DFT-HSE06 run on Mo8 O10 Zn1 [I41md] finished: Λ at κ_cum/κL = 0.5 (HSE06 phonon BTE, 300 K) = 107.2 nm, four-phonon scattering rate normalized to the total rate for heat-carrying phonons at 300 K (BTE at the HSE06 level) = 1.9 %